First-principles data

* indium titanate (In₂TiO₅) [Pnma, no. 62], at 300 kelvin: r²SCAN third-order force as a percentage of the second-order force for classical thermal displacements 15, four-phonon percentage of the total scattering rate of heat-carrying phonons 6, percentage of κ_lat carried by phonon coherences 15
* SnMnBr₄ [C2/m, no. 12]: r²SCAN+U+rVV10 shifted to the HSE06 gap principal refractive index at 589 nm (axis close to the bc-plane normal) 2.19, refractive index n_b at 589 nm 2.29, n(589 nm) at 8° from c 2.37
* GaCuI₄ [I4̄, no. 82], holes: r²SCAN + SOC thermopower at 300 K for a doping level of 1e+18 cm⁻³ 572 uV/K, thermopower at 300 K for a doping level of 1e+19 cm⁻³ 376 uV/K, thermopower at 300 K for a doping level of 1e+20 cm⁻³ 193 uV/K, thermopower at 300 K for a doping level of 1e+21 cm⁻³ 65 uV/K
* Au(100)/PdSe(001) interface: r²SCAN+rVV10 with HSE06 band edges (remark: this method failed a lab check: a barrier's change between two metals on one substrate) electron injection barrier 0.206 eV, hole injection barrier 0.702 eV